Simulation summary

| formula | space group | theory | result |
|---|---|---|---|
| GaAlSe3 | Cmc21 | MACE-MPA-0+D3(BJ) (machine-learned potential) | cell volume V (20 atoms) 457.8 Å³; volume per atom 22.89 Å³ |
| SrCdF4 | P4/mmm | PET-MAD-S 1.6 (machine-learned potential) | unit cell volume 87.05 Å³; number of formula units Z 1 |
| Co9O10 | P2 | r2SCAN+U | unit-cell volume (19 atoms) 234.8 Å³ |
| AlB3Sb4 | P-43m | PET-OMAD-S+D3(BJ) (machine-learned potential) | conventional cell volume (8 atoms) 159.9 Å³; volume per atom 19.98 Å³ |
| cubic CsPbF3 | Pm-3m | SevenNet-0 (machine-learned potential) | cell volume V (Z = 1) 117.6 Å³ |
| La2MgPtSe5 | Pc | r2SCAN+rVV10 | unit cell volume (72 atoms) 1755 Å³; volume per atom 24.38 Å³ |
| 1T-ZrTe2 | - | BEEF-vdW | unit cell volume 96.38 Å³; number of atoms in the cell 3 |
| ThSi | Pm-3m | PBEsol | volume of the conventional unit cell (2 atoms) 46.16 Å³ |
| U4Te3O4 | I4/mmm | MACE-MPA-0 (machine-learned potential) | unit cell volume 442.7 Å³; number of atoms in the cell 22 |
| CuMg31V15WO72 | P3 | r2SCAN | unit cell volume 1195 Å³; number of atoms in the cell 120 |
| BaRhInSn | R3m | AM05 | cell volume (hexagonal axes) 331.5 Å³; number of atoms in the cell 12 |
| MnFe2Ni | R-3m | HISS | conventional cell volume (hexagonal axes, 12 atoms) 164.9 Å³ |
| LaHfSbO6 | P312 | BLYP | volume of the unit cell 139.9 Å³; number of formula units Z 1 |
| rock-salt BaSe | Fm-3m | r2SCAN+rVV10 | volume of the conventional unit cell (Z = 4) 289.2 Å³ |
| Rb2KTlF6 | Fm-3m | HSE06 | volume of the conventional unit cell 817.2 Å³; number of atoms in the cell 40 |
| BaTi5O11 | P21/c | r2SCAN+D4 | unit-cell volume 800.4 Å³; number of formula units Z 4 |
| CdZn2STe2 | I-4m2 | r2SCAN+D3(BJ)-ATM | unit cell volume (Z = 2) 323.3 Å³; volume per atom 26.94 Å³ |
| TaNi2Ge3 | P4/mmm | PBEsol | unit cell volume (6 atoms) 83.01 Å³ |
| TaW | P2/m | PET-OMAD-S (machine-learned potential) | volume of the conventional unit cell (Z = 3) 99.49 Å³ |
| CaF2 | Pnma | PBE+D3(BJ) | unit cell volume (Z = 4) 149.2 Å³; volume per atom 12.43 Å³ |
| Rb2Li2SiO4 | P-1 | r2SCAN | unit-cell volume 288.2 Å³; number of atoms in the cell 18 |
| Cd2Mn2Nb2O9 | P-3c1 | PBE+U | volume of the conventional unit cell 386.7 Å³; number of formula units Z 2 |
| ordered Ge0.5Si0.5O2 | Cmmm | PBEsol | volume of the conventional unit cell 103.4 Å³; number of atoms in the cell 12 |
| PtAg3 | Pm-3m | rSCAN | unit cell volume (4 atoms) 66.45 Å³; volume per atom 16.61 Å³ |